First-principles data

Sr-Pd-Zn-In compound SrPdZn₂In (No. 44) | MACE-MPA-0 (machine-learned potential) | unit cell volume: 225.0 Å³ | number of atoms in the cell: 10 | volume per atom: 22.50 Å³
titanium trisulfide (TiS₃) (No. 11) | SCAN+rVV10 | unit cell volume (Z = 2): 147.8 Å³
silicon tetrachloride (SiCl₄) (No. 121) | rVV10 | unit cell volume (10 atoms): 273.5 Å³
Li₃Ba₄CuAs₄ (lithium barium copper arsenide) (No. 194) | r²SCAN | cell volume V: 641.0 Å³ | number of atoms in the cell: 24
CaMg3SiN4 (I41/a) | r²SCAN | unit cell volume: 1735 Å³ | number of formula units Z: 16 | volume per atom: 12.05 Å³
Nb5As2Se2 (C2/m) | r²SCAN | unit-cell volume (18 atoms): 340.7 Å³
Y₂GaSi₂ (yttrium gallium silicide) (No. 71) | GGA-PBEsol | conventional cell volume (Z = 2): 198.2 Å³ | volume per atom: 19.82 Å³
Lu₂O₉Si₃ (No. 193) | DFT-LDA | volume of the conventional unit cell (28 atoms): 351.7 Å³
Nb8NiRu3 (C2/m) | SevenNet-0 (machine-learned potential) (remark: doubtful: it relaxed to a cell whose proportions differ from the given one's by over 8%) | unit cell volume: 403.1 Å³ | number of formula units Z: 2 | volume per atom: 16.79 Å³
BaSrTc2O6 (I4/mmm) | HSE | cell volume (60 atoms): 759.0 Å³ | volume per atom: 12.65 Å³
Ba2Ir2RhAuB4 (C222) | r2SCAN+rVV10 | unit cell volume: 350.6 Å³ | number of formula units Z: 2
Al₂In₃S₆Sb (No. 12) | GGA-PBEsol | unit cell volume (24 atoms): 512.3 Å³
ZrV4W (F-43m) | PET-OMat-S (machine-learned potential) | unit-cell volume (Z = 4): 368.8 Å³ | volume per atom: 15.37 Å³
H2Cl2O5 (Cm) | r2SCAN+D4 | volume of the conventional unit cell (Z = 2): 246.8 Å³
MnN₂S₂ (No. 2) | r2SCAN+rVV10 | unit-cell volume (10 atoms): 185.5 Å³
cubic sodium sulfide | GGA-PBEsol | unit cell volume (12 atoms): 275.8 Å³
Hg₄Mg₂SSe₄Te (No. 8) | GGA-PBEsol | unit cell volume: 679.7 Å³ | number of formula units Z: 2 | volume per atom: 28.32 Å³
Rh2NiCu2 (Immm) | SevenNet-0 (machine-learned potential) | volume of the conventional unit cell (10 atoms): 127.5 Å³
Ga₃PSb₂ (No. 44) | SevenNet-l3i5 (machine-learned potential) | volume of the conventional unit cell (12 atoms): 315.2 Å³ | volume per atom: 26.27 Å³
BaCF (No. 12) | r²SCAN | unit cell volume: 258.0 Å³ | number of atoms in the cell: 12 | volume per atom: 21.50 Å³
purple plague (AuAl2) (Fm-3m) | GGA-PBEsol | cell volume V (12 atoms): 216.0 Å³ | volume per atom: 18.00 Å³
Mg-Ir-In compound Mg₆IrIn₂ (No. 71) | r²SCAN | cell volume (18 atoms): 385.2 Å³
K₂NaWF₆ (potassium sodium tungsten fluoride) (No. 225) | r²SCAN | unit cell volume (40 atoms): 612.8 Å³ | volume per atom: 15.32 Å³
BaTeF (Cmce) | r²SCAN | unit cell volume (Z = 8): 696.0 Å³